Computed values

BaRh2SiS6 (Cc) by r2SCAN → total spin moment 0.00 μB/formula unit
Y4Si9 (P1) by r2SCAN+rVV10 → total spin moment 0.00 μB/formula unit